Simulation summary

| formula | space group | method | result |
|---|---|---|---|
| GaNb2Sb3 | P-4m2 | DFT (r2SCAN) | centroid of the occupied Sb 5s PDOS (EF = 0) -10.07 eV; Sb 5p PDOS per atom integrated over occupied states 3.3; centroid of the occupied Sb 5p PDOS (EF = 0) -3.77 eV |
| Mg2InBi2 | P21/m | r²SCAN+rVV10 | centroid of the occupied Bi 6p PDOS (EF = 0) -2.31 eV |
| Nb4Ti2C3As3 | C2/c | DFT (r2SCAN) | centroid of the occupied As 4s PDOS (EF = 0) -11.71 eV; As 4p PDOS per atom integrated over occupied states 3.6; centroid of the occupied As 4p PDOS (EF = 0) -3.80 eV |
| InIr2Te3 | P-3m1 | r²SCAN+rVV10 | centroid of the occupied Te 5s PDOS (EF = 0) -11.52 eV; Te 5p PDOS per atom integrated over occupied states 4.0; centroid of the occupied Te 5p PDOS (EF = 0) -3.41 eV |
| CoCeKSe3 | Cmcm | r²SCAN+rVV10 | centroid of the occupied Co 3d PDOS (EF = 0) -2.87 eV; Se 4p PDOS per atom integrated over occupied states 4.7; centroid of the occupied Se 4p PDOS (EF = 0) -2.79 eV |
| Ag2SiTe3 | Imm2 | r²SCAN+rVV10 | centroid of the occupied Te 5p PDOS (EF = 0) -3.10 eV |
| GaKGeTe3 | Cmcm | r²SCAN+rVV10 | centroid of the occupied Ge 4s PDOS (EF = 0) -6.97 eV; Ge 4p PDOS per atom integrated over occupied states 2.0; Te 5s PDOS per atom integrated over occupied states 1.7; centroid of the occupied Te 5s PDOS (EF = 0) -11.09 eV; Te 5p PDOS per atom integrated over occupied states 4.4; centroid of the occupied Te 5p PDOS (EF = 0) -2.58 eV |
| ZrHfCS | P-3m1 | DFT (r2SCAN) | centroid of the occupied S 3p PDOS (EF = 0) -5.43 eV |
| BiAg2SbTe4 | P2/m | r²SCAN+rVV10 | centroid of the occupied Sb 5s PDOS (EF = 0) -9.05 eV; Sb 5p PDOS per atom integrated over occupied states 2.7; Te 5s PDOS per atom integrated over occupied states 1.9; centroid of the occupied Te 5s PDOS (EF = 0) -11.37 eV; Te 5p PDOS per atom integrated over occupied states 4.5; centroid of the occupied Te 5p PDOS (EF = 0) -2.97 eV |
| Y6PTe3Se2 | C2/m | r²SCAN+rVV10 | centroid of the occupied Te 5p PDOS (EF = 0) -4.15 eV; Se 4p PDOS per atom integrated over occupied states 4.6; centroid of the occupied Se 4p PDOS (EF = 0) -5.16 eV |
| Ba2SbS3 | Immm | r²SCAN+rVV10 | centroid of the occupied S 3p PDOS (EF = 0) -2.61 eV |
| YCu2AgP2 | P-3m1 | DFT (r2SCAN) | centroid of the occupied P 3p PDOS (EF = 0) -3.90 eV |
| Y6Sb2AsTe3 | C2/m | r²SCAN+rVV10 | centroid of the occupied Te 5p PDOS (EF = 0) -4.24 eV |
| NbTi3C2P2 | P3m1 | DFT (r2SCAN) | centroid of the occupied P 3p PDOS (EF = 0) -3.42 eV |
| Ba4InBi8 | Pmm2 | r²SCAN+rVV10 | centroid of the occupied Bi 6s PDOS (EF = 0) -10.68 eV; Bi 6p PDOS per atom integrated over occupied states 3.7; centroid of the occupied Bi 6p PDOS (EF = 0) -2.21 eV |
| La5Sb4Te | Immm | r²SCAN+rVV10 | centroid of the occupied Sb 5p PDOS (EF = 0) -2.19 eV; Te 5s PDOS per atom integrated over occupied states 1.6; centroid of the occupied Te 5s PDOS (EF = 0) -11.94 eV; Te 5p PDOS per atom integrated over occupied states 4.5; centroid of the occupied Te 5p PDOS (EF = 0) -3.70 eV |
| Pd4GaBi5 | C2/m | DFT (r2SCAN) | centroid of the occupied Bi 6s PDOS (EF = 0) -10.92 eV; Bi 6p PDOS per atom integrated over occupied states 3.1; centroid of the occupied Bi 6p PDOS (EF = 0) -3.00 eV |
| VPu3Li3S8 | R-3m | DFT (r2SCAN) | centroid of the occupied S 3p PDOS (EF = 0) -3.08 eV |
| SrNiUS4 | P21/m | DFT (r2SCAN) | centroid of the occupied S 3p PDOS (EF = 0) -3.42 eV |
| Y2SnAs | R-3m | r²SCAN+rVV10 | centroid of the occupied As 4s PDOS (EF = 0) -10.84 eV; As 4p PDOS per atom integrated over occupied states 3.9; centroid of the occupied As 4p PDOS (EF = 0) -2.78 eV |
| Y8CTe3Se3 | R-3m | r²SCAN+rVV10 | centroid of the occupied Te 5p PDOS (EF = 0) -4.17 eV; Se 4p PDOS per atom integrated over occupied states 4.5; centroid of the occupied Se 4p PDOS (EF = 0) -5.11 eV |
| Y2BiSe | R-3m | r²SCAN+rVV10 | centroid of the occupied Se 4p PDOS (EF = 0) -5.13 eV |
| LaZrFe2Ge2C | Cm | DFT (r2SCAN) | centroid of the occupied C 2p PDOS (EF = 0) -3.52 eV |
| La4Pd3Bi8 | P-4m2 | r²SCAN+rVV10 | centroid of the occupied Bi 6s PDOS (EF = 0) -10.75 eV; Bi 6p PDOS per atom integrated over occupied states 3.3; centroid of the occupied Bi 6p PDOS (EF = 0) -2.34 eV |
| AuZr4GeC2 | P-6m2 | DFT (r2SCAN) | centroid of the occupied Ge 4p PDOS (EF = 0) -2.60 eV; C 2p PDOS per atom integrated over occupied states 3.3; centroid of the occupied C 2p PDOS (EF = 0) -3.24 eV |
| Pu2AgS4 | Fd-3m | r²SCAN+rVV10 | centroid of the occupied S 3p PDOS (EF = 0) -2.91 eV |
| In5MgTe8 | C2 | r²SCAN+rVV10 | centroid of the occupied Te 5p PDOS (EF = 0) -3.76 eV |
| Cr4Ti2Si3C3 | C2/c | DFT (r2SCAN) | centroid of the occupied C 2p PDOS (EF = 0) -4.69 eV |
| Y4GeBi2Se | P2/m | r²SCAN+rVV10 | centroid of the occupied Bi 6s PDOS (EF = 0) -10.79 eV; Bi 6p PDOS per atom integrated over occupied states 3.8; centroid of the occupied Bi 6p PDOS (EF = 0) -2.20 eV; Se 4p PDOS per atom integrated over occupied states 4.7; centroid of the occupied Se 4p PDOS (EF = 0) -4.44 eV |
| Mn2TlNaI8 | P-3 | r²SCAN+U+rVV10 | centroid of the occupied I 5p PDOS (EF = 0) -1.51 eV |
| Sn2AsSe | I41/amd | r²SCAN+rVV10 | centroid of the occupied As 4p PDOS (EF = 0) -3.34 eV; Se 4p PDOS per atom integrated over occupied states 4.5; centroid of the occupied Se 4p PDOS (EF = 0) -3.53 eV |
| LaNiP2 | I-4m2 | DFT (r2SCAN) | centroid of the occupied P 3p PDOS (EF = 0) -3.38 eV |